Simulation summary

We ran r2SCAN with HSE06 band edges on a Va(O) center in Rh2O3(II)-type gallium oxide (4c site at fractional coordinates (0, 0.95, 0.25), growth optimized for forming this defect) and found that its defect formation energy at the valence band maximum (q = +2) is -5.17 eV.

When Cu1 O1 Se1 Y1 in P4/nmm, no. 129 is calculated with r2SCAN meta-GGA, the 1D u_rms(Y) at 298 K is 0.076 Å, the 1D u_rms(Cu) at 298 K is 0.144 Å, the 1D u_rms(O) at 298 K is 0.080 Å and the 1D u_rms(Se) at 298 K is 0.097 Å.

We ran DFT (PBEsol) on a Va(Ta)^0 center in Ir5 Ta1 W4 in P4/mmm, no. 123 (vs. pure elements, 40 atoms/cell) (remark: doubtful) and found that its defect formation energy is 3.2 eV.

When a S(As)-Va(Ga) pair in CuAu-type In0.5Ga0.5As (ordered alloy) is calculated with HSE06 hybrid DFT (remark: v_Ga can rearrange into a lower defect), the complex binding energy for S(As)^+ + Va(Ga)^2- ⇌ (S(As)-Va(Ga))^- (positive if bound) is 1.15 eV and the complex binding energy for S(As)^+ + Va(Ga)^3- ⇌ (S(As)-Va(Ga))^2- (positive if bound) is 1.34 eV.

When Ag1 Cs3 F6 in I4/mmm, no. 139 is calculated with r2SCAN meta-GGA, the valence-band separation Ev1 − Ev2 is 0.35 eV.

We ran r2SCAN meta-GGA on Ti2AlC MAX phase in P63/mmc and found that its volume per atom is 14 Å^3/atom.

When a Va(Mg) center in Mg6 O8 Zr1 in Fm-3m, no. 225 is calculated with r2SCAN with HSE06 band edges (remark: The perfect crystal gains by a distortion that a defect or a carrier set off in another calculation, so it is probably unstable at 0 K, and these numbers are for the undistorted form), the trap level Et − Ev (-/2-) is 1.62 eV and the trap depth Ec − Et (-/2-) is 4.59 eV.

We ran r2SCAN meta-GGA on Be7 Rh2 in Cmcm, no. 63 and found that its electric field gradient Vzz at Rh is 3.15 ×10²¹ V/m² and its EFG asymmetry (Rh) is 0.38.

We ran r2SCAN shifted to the HSE06 gap on CaP2N4 in Cc and found that its refractive index nb at 589 nm is 2.01, its principal index of refraction at λ = 589 nm with vibration direction 12° from c is 2.03 and its index of refraction at 27° to the a-axis for a wavelength of 589 nm is 2.08.

When Mn1 Nb2 V3 in R-3m, no. 166 is calculated with r2SCAN meta-GGA, the g(EF) is 0.43 per eV per atom.

We ran r2SCAN meta-GGA on Mg1 Y1 Zn2 in P63/mmc, no. 194 and found that its CIELAB lightness L* is 80, its a* value is -1, its yellowness (b*) is 4 and its CIE 1976 a,b chroma is 4.

We ran r2SCAN meta-GGA on Gd6 Ru1 S14 Si2 in P3, no. 143 and found that its volume per atom is 21 Å^3/atom.

We ran r2SCAN meta-GGA on Nb2 Te1 in P4/nmm, no. 129 and found that its energy below which phonons contribute half of the electrical resistivity at 77 K is 10 meV.

When P3 S2 Sb1 Sc6 in C2/m, no. 12 is calculated with r2SCAN meta-GGA, the interband imaginary permittivity ε″ at 0.5 eV is 7.9, the interband imaginary permittivity ε″ at 0.75 eV is 4.5, the interband imaginary permittivity ε″ at 1 eV is 4.5, the interband imaginary permittivity ε″ at 1.25 eV is 5.7, the interband imaginary permittivity ε″ at 1.5 eV is 6.6 and the interband imaginary permittivity ε″ at 2 eV is 7.5.

We ran r2SCAN meta-GGA on Ir1 Ta7 in Pm-3, no. 200 and found that its unscreened plasma energy of the conduction electrons is 3.85 eV, its lowest volume plasmon energy Ep is 22.84 eV, its solar energy absorption of an opaque layer is 37 %, its fraction of daylight transmitted by a 10-nm-thick film is 14 % and its average imaginary part of the interband relative permittivity (800–2500 nm) is 52.

We ran HSE06+D3 on At1 I3 Si1 in Pmn21, no. 31 (4 GPa) and found that its volume per atom is 35 Å^3/atom.

We ran r2SCAN meta-GGA on LaScGe2O7 in C2 (at 300 K) and found that its ω at 50% κph accumulation is 61 cm⁻¹ and its ω at 90% κph accumulation is 259 cm⁻¹.

We ran r2SCAN meta-GGA on AgZnAl4 in C2/m and found that its Ag 4d projected DOS at the Fermi level (states/eV per Ag atom) is 0.064, its Zn 3d projected DOS at the Fermi level (states/eV per Zn atom) is 0.012 and its Al 3p projected DOS at the Fermi level (states/eV per Al atom) is 0.27.

When Ta4AlC3 in P63/mmc is calculated with r2SCAN meta-GGA, the ωp is 3.55 eV, the Fermi velocity vF (rms) is 5.00 ×10⁵ m/s, the interconnect figure of merit ρλ is 20.5 ×10⁻¹⁶ Ω m², the plasma frequency along the direction where it is lowest is 2.22 eV, the ħω_p (max) is 4.05 eV and the resistivity scaling figure of merit ρλ for the best axis is 15.9 ×10⁻¹⁶ Ω m².

When Al2 Ga1 Ni1 Pt2 Ti3 in Amm2, no. 38 is calculated with r2SCAN meta-GGA, the average Bader charge of Ti is 1.44 e, the average Bader charge of Ni is -2.33 e, the average Bader charge of Pt is -2.45 e, the average Bader charge of Ga is -0.10 e and the average Bader charge of Al is 1.51 e.

We ran r2SCAN + spin-orbit coupling on holes in AlVO4 in Cmcm and found that its highest power factor normalised by the relaxation time at 300 K with a Seebeck coefficient of magnitude no less than 100 microvolts per K is 7.3 ×10¹⁰ W/(m K² s).

We ran HSE06 hybrid DFT on HoBiI6 in C2 (remark: 4f levels left out) and found that its calculated energy band gap is 3.5 eV.

When Ge4 La5 in C2/m, no. 12 is calculated with PET-OMAD-S (machine-learned potential), the G_Hill is 25.44 GPa, the VRH Young's modulus is 65.74 GPa, the Hill-averaged Poisson ratio is 0.292, the longitudinal sound velocity vl (polycrystalline) is 3.575 km/s, the polycrystalline shear wave velocity is 1.938 km/s and the θD from elastic constants is 215.1 K.

We ran r2SCAN meta-GGA on lacunar spinel GaNb4Se8 and found that its average Bader charge of Ga is 1.08 e, its average Bader charge of Nb is 1.45 e and its average Bader charge of Se is -0.86 e.

We ran r2SCAN+rVV10 with HSE06 band edges on rhombohedral AgInO2(01-12) covered by orthorhombic Si2CN4(100) and found that its band offset VBM(film) − VBM(substrate) is -0.57 eV and its band offset CBM(film) − CBM(substrate) is 3.58 eV.

We ran r2SCAN+rVV10 on indium bismuthide (InBi) in Fm-3m, no. 225 and found that its interband imaginary permittivity ε″ at 0.5 eV is 31, its interband imaginary permittivity ε″ at 0.75 eV is 7.0, its interband imaginary permittivity ε″ at 1 eV is 3.5, its interband imaginary permittivity ε″ at 1.25 eV is 44, its interband imaginary permittivity ε″ at 1.5 eV is 63 and its interband imaginary permittivity ε″ at 2 eV is 21.

We ran r2SCAN meta-GGA on the (100) face of Ir1 Ni1 O6 Sr2 in I4/m, no. 87 (5.5-Å-thick slab) and found that its largest local spin magnetic moment μ_spin is 1.126 μ_B.

When Mg2Pd5Ag in I4/mmm is calculated with r2SCAN meta-GGA, the 4d-projected electron count per Pd site in the occupied bands is 9.5, the occupied Pd 4d band center relative to the Fermi level is -2.42 eV, the 4d-projected electron count per Ag site in the occupied bands is 9.9 and the occupied Ag 4d band center relative to the Fermi level is -4.66 eV.

When Cl8 Li2 Pa1 Sn1 in P-1, no. 2 is calculated with r2SCAN+rVV10 shifted to the HSE06 gap, the long-wavelength refractive index is 1.77, the electronic dielectric constant is 3.13, the index of refraction n for 589 nm light is 1.80, the Δn(λ → ∞) is 0.085, the double refraction for 589 nm light is 0.094 and the Vd is 35.

We ran r2SCAN meta-GGA on ordered Ta0.5Nb2.5Pt in P-4m2, no. 115 and found that its elastic stiffness C11 is 406 GPa, its elastic stiffness C12 is 130 GPa, its elastic stiffness C13 is 123 GPa, its elastic stiffness C33 is 414 GPa, its elastic stiffness C44 is 67.8 GPa and its elastic stiffness C66 is 70.4 GPa.

We ran HSE06 hybrid DFT on a Sn(i) center in antifluorite magnesium stannide in Fm-3m, no. 225 (remark: further charges may be stable) and found that its trap level Et − Ev (2+/+) is 0.17 eV, its trap depth Ec − Et (2+/+) is 0.03 eV, its trap level Et − Ev (+/0) is 0.20 eV and its trap depth Ec − Et (+/0) is 0.00 eV.

When Au8 Ca1 La2 in C2/m, no. 12 is calculated with r2SCAN meta-GGA, the ΔEf is -0.7 eV/atom.